Task: estimate the r2SCAN meta-GGA result for Fe5ErP3 [Pnma].
Answer: Bader partial charge averaged over Er sites 1.62 e, Bader partial charge averaged over Fe sites 0.41 e and Bader partial charge averaged over P sites -1.22 e

Task: estimate the r2SCAN+rVV10 with HSE06 band edges result for a Mg vacancy (V$_{Mg}$) in MgSeTeZn [R3m, No. 160] (remark: further charges may be stable).
Answer: E$_{ZPL}$ (electron capture, initial charge -1) 1.62 eV, Franck-Condon shift d$_{FC}$ for capture of an electron by a center of charge -1 0.47 eV, ⟨ħω⟩ (e⁻ capture, initial q = -1) 17 meV, lower bound on the Huang–Rhys factor S for electron capture in charge state -1 28.4, classical barrier for nonradiative electron capture in the -1 charge state 0.70 eV and photoluminescence peak energy for radiative recombination of a conduction-band electron with the defect in charge state -1 1.15 eV

Task: estimate the HSEsol result for Ca$_{5}$SSe$_{4}$ [I$\bar{4}$m2, No. 119].
Answer: average volume per atom 29.3 Å³ per atom

Task: estimate the PET-OMat-S (machine-learned potential) result for TaWN2 [P-6].
Answer: average volume per atom 11.2 Å³ per atom

Q: What does r2SCAN meta-GGA give for HoRh3B2 [P6/mmm]?
A: The imaginary part of the interband dielectric function at 3 eV is 13 and the imaginary part of the interband dielectric function at 5 eV is 8.1.

Q: What does r2SCAN+D3(BJ) give for substitutional Cd on the Zn site (Cd$_{Zn}$) in PdPt$_{5}$Zn$_{2}$ [Pbam, No. 55] (1 in 8) (remark: doubtful: it includes the strain energy of another functional's geometry)?
A: The substitution energy is 0.52 eV.

Q: What does r2SCAN meta-GGA give for AlAsCa [Pnma, No. 62]?
A: The solar absorptance α$_{s}$ (opaque) is 61 %, the T$_{vis}$ of a 10 nm film is 33 %, the hyperbolic bandwidth is 0.07 eV and the mean imaginary part of the interband dielectric function from 800 to 2500 nm is 6.6.

Task: estimate the r2SCAN+U result for a disordered solid solution of NiRh$_{0.5}$Mn$_{0.5}$F$_{6}$ [R$\bar{3}$, No. 148].
Answer: ΔE$_{mix}$ 0.8 meV/atom, alloy interaction parameter 0.027 eV per shared site, net spin moment m$_{s}$ 0.50 μ_B/atom, calculated density 4.47 g/cc and excess volume relative to Vegard's law 0.0 %